First-principles data

With DFT (PBEsol), we obtain for ordered Ta$_{0.5}$Nb$_{0.5}$WTe$_4$ [Pm] a unit-cell volume of 300.2 Å³ and a number of atoms in the cell of 12.
With PET-OMat-S (machine-learned potential), we obtain for cobalt platinum silicide (CoPtSi$_2$) [P4/mmm] (remark: doubtful: it relaxed to a cell whose proportions differ from the given one's by over 8%) a unit cell volume of 50.63 Å³ and a number of formula units Z of 1.
Calculations on intermetallic DyTh$_3$Pd$_{12}$ [P4/mmm] with r2SCAN meta-GGA yield a unit cell volume of 288.6 Å³ and a number of atoms in the cell of 16.
Calculations on KMgAlP2 [C2/m] with LAK yield a unit cell volume of 475.6 Å³ and a number of formula units Z of 4.